Calculated properties

When SnNb7 [I4/mmm] is calculated with HSE06 hybrid DFT, the stiffness matrix element C33 is 244.2 GPa, the stiffness matrix element C44 is 23.77 GPa, the Poisson's ratio νH in the Hill approximation is 0.397, the longitudinal wave speed cL in a polycrystal is 5.072 km s⁻¹, the speed of sound (shear waves, polycrystal) is 2.097 km s⁻¹ and the elastic Debye temperature θD is 268.0 K.
We ran DFT (PBEsol) on HfSeH2 [R3m] and found that its stiffness matrix element C33 is 258.2 GPa, its stiffness matrix element C44 is 57.29 GPa, its Poisson's ratio νH in the Hill approximation is 0.226, its longitudinal wave speed cL in a polycrystal is 4.843 km s⁻¹, its speed of sound (shear waves, polycrystal) is 2.881 km s⁻¹ and its elastic Debye temperature θD is 419.4 K.